We ran r²SCAN+rVV10 on the Co interstitial (Co_i) in MgCd2Se2S (space group Cmc21) and found that its relaxation volume of one Co interstitial is 9.3 Å³ and its net spin moment change of the simulation cell after inserting one cobalt atom is 1.12 μ_B.